According to MS-PBEl, monoclinic intermetallic RuRh4Ni [Pm] (remark: another spin order may be lower) has a total magnetic moment of 1.06 μB/formula unit. At the r2SCAN level, triclinic KCl3·2H2O [P-1] shows a total magnetic moment of 0.00 μB/formula unit. According to r2SCAN, orthorhombic Ni2Bi3O7 (nickel bismuth oxide) [Cmc2_1] has a total magnetic moment of 0.00 μB/formula unit. According to r2SCAN, hexagonal La8Ni5Al3I3 (lanthanum nickel aluminum iodide) [P-6m2] has a total magnetic moment of 0.24 μB/formula unit. At the r²SCAN+rVV10 level, orthorhombic ScAsTe [Pnma] shows a total magnetic moment of 0.00 μB/formula unit. According to r2SCAN, cubic intermetallic YThFe4 [F-43m] has a total magnetic moment of 7.43 μB/formula unit. At the r2SCAN level, tetragonal PrRu4B4 (praseodymium ruthenium boride) [P4_2/n] (remark: 4f moments left out) shows a total magnetic moment of 0.00 μB/formula unit. At the HSEsol level, K5Na3S4 [I-42m] shows a total magnetic moment of 0.00 μB/formula unit.